Calculated properties

KNaFeGeO4 (I-4) by HSE06 (remark: with a line 99% as strong at 434 cm⁻¹) → HSE06 frequency of the most intense IR mode 705 cm-1